Simulation summary

BEEF-vdW run on Mo3S3Se2Te (P3m1), +0.8% uniaxial strain along [1-100] (remark: without LO-TO splitting) finished: highest Γ-point phonon frequency = 432 1/cm
r2SCAN meta-GGA run on Ca2MnN4W (Pmn21, no. 31), at 300 K finished: κ_lat (a axis) = 10 W/(m·K), lattice thermal conductivity κ_l in the b direction = 6.6 W/(m·K), lattice thermal conductivity κ_l in the c direction = 10 W/(m·K)
r2SCAN meta-GGA run on BaCoMnP2 (I-4m2, no. 119) finished: saturation magnetization = 0.24 T, spin polarization at E_F = 65 %
r²SCAN+rVV10 run on C18H30O2 (P-1, no. 2) finished: elastic stiffness C24 = 2.7 GPa, elastic stiffness C25 = -0.7 GPa, elastic stiffness C26 = -0.1 GPa, elastic stiffness C34 = 0.0 GPa, elastic stiffness C35 = 1.1 GPa, elastic stiffness C36 = -0.7 GPa
r2SCAN meta-GGA run on BaCuS3Ti (Cmcm, no. 63) finished: average frequency weighted by the Ba partial VDOS = 88 1/cm, average frequency weighted by the Cu partial VDOS = 134 1/cm, average frequency weighted by the Ti partial VDOS = 175 1/cm, average frequency weighted by the S partial VDOS = 241 1/cm
HSE06 hybrid DFT run on ScInAlN3 (P3m1) finished: calculated bandgap energy = 2.90 eV
DFT (PBEsol) run on AuCu4U (F-43m, no. 216), neutral Cu-on-U antisite defect (CuU), 24-atom cell (remark: not the ground state) finished: electronic DOS in a window of about ±0.4 eV centered on the Fermi energy = 1.229 states/eV per atom, spin polarization near the Fermi level = 57.06 %, net spin magnetisation per cell = 5.212 μ_B, largest atomic spin magnetic moment = 1.533 μ_B
r2SCAN meta-GGA run on IrSr2Zn3 (Fmmm, no. 69) finished: hyperbolic spectral bandwidth Δ(ħω) = 0.00 eV, average imaginary part of the interband relative permittivity (800–2500 nm) = 27
r2SCAN meta-GGA run on Tl3Ti on amorphous HfSiO4 (remark: a learned potential made the glass; this method failed a lab check: effective work function on HfO₂) finished: eWF = 3.978 eV
r2SCAN meta-GGA run on Zr3O3N2 (Cm) (remark: signs depend on the cell's orientation) finished: r62 (ionic) = 2.07 pm/V, r53 (ionic) = -1.65 pm/V, r21 (ionic) = 1.22 pm/V, r31 (ionic) = -0.63 pm/V, r11 (ionic) = 1.07 pm/V, r23 (ionic) = 0.86 pm/V
r²SCAN+rVV10 run on amorphous Ta0.71Hf0.17Zr0.12O2.355 (remark: a learned potential made the glass) finished: harmonic phonon specific heat at 100 K = 0.128 J/(g K), harmonic phonon specific heat at 150 K = 0.189 J/(g K), harmonic phonon specific heat at 200 K = 0.237 J/(g K), harmonic phonon specific heat at 250 K = 0.273 J/(g K), harmonic phonon specific heat at room temperature = 0.300 J/(g K), harmonic phonon specific heat at 400 K = 0.335 J/(g K)
r2SCAN meta-GGA run on Ge2B2O5 (P1) finished: Kurtz–Perry effective second-harmonic generation coefficient d_KP = 1.55 pm/V, max. d_SHG (all polarizations parallel) = 2.51 pm/V, nonlinear optical Miller delta δ_M = 0.084 pm/V